Bi₂TeO₆ (No. 64)
functional: r²SCAN
unit-cell volume (36 atoms): 483.5 Å³

Zn2BiSbO6 (R-3)
functional: SevenNet-0 (machine-learned potential)
unit-cell volume (hexagonal axes): 405.2 Å³
number of atoms in the cell: 30

CsVTeO₆ (No. 46)
functional: r²SCAN
unit-cell volume: 512.3 Å³
number of formula units Z: 4

diamond cubic Sn
functional: GFN1-xTB (tight binding)
unit-cell volume: 275.4 Å³
number of atoms in the cell: 8

MgSb₂ (No. 14)
functional: r2SCAN+rVV10
unit-cell volume: 846.5 Å³
number of atoms in the cell: 24

K₃P (No. 194)
functional: r²SCAN
unit-cell volume: 280.1 Å³
number of atoms in the cell: 8

Be3ZnSTe3 (R3m)
functional: GGA-PBE
unit-cell volume (hexagonal axes): 528.6 Å³
number of formula units Z: 3

Li₂MnV₃O₈ (No. 160)
functional: GGA-PBE
unit-cell volume (hexagonal axes): 430.7 Å³
number of formula units Z: 3

LuF3 (P-3m1)
functional: PET-OMat-S (machine-learned potential)
unit-cell volume: 55.30 Å³
number of atoms in the cell: 4
volume per atom: 13.83 Å³

B₃P₂N (No. 156)
functional: r²SCAN
unit-cell volume: 116.8 Å³
number of formula units Z: 2

GeSnSSe (No. 160)
functional: GGA-PBEsol
unit-cell volume (hexagonal axes): 273.8 Å³
number of formula units Z: 3
volume per atom: 22.81 Å³

TiNb₂N₃ (No. 164)
functional: GGA-PBEsol
unit-cell volume (Z = 1): 60.60 Å³
volume per atom: 10.10 Å³

Pt (No. 225)
functional: r2SCAN+rVV10
unit-cell volume: 60.44 Å³
number of atoms in the cell: 4
volume per atom: 15.11 Å³

BaLa₃PbBi (No. 129)
functional: GGA-PBE
unit-cell volume (12 atoms): 453.0 Å³

VNi₅Co₄ (No. 123)
functional: PET-OMat-S (machine-learned potential)
unit-cell volume (10 atoms): 112.0 Å³

LiCa₂Tl (No. 225)
functional: r²SCAN
unit-cell volume: 454.6 Å³
number of atoms in the cell: 16
volume per atom: 28.41 Å³